Computed values

We ran r2SCAN on Fe8Ni (I4/mmm) and found that its bulk modulus K is 185 GPa.